{"formula": "P63/mmc V2AlC(0001) on Pn-3m Cu2O(111)", "xc": "r2SCAN+rVV10 with HSE06 band edges", "remark": "this method failed a lab check: a barrier's change between two metals on one substrate", "n-SBH [eV]": 0.692, "p-SBH [eV]": 1.26}
{"formula": "Sb1 Te2(011̄1) surface", "sg": "P3̄m1, No. 164", "xc": "r2SCAN+rVV10", "WF [eV]": 4.76}